Calculated properties

| Compound | Space group | Functional | Volume per atom [A^3/atom] |
|---|---|---|---|
| Ta2VSiC4 | P3m1 | DFT-PBEsol | 12.4 |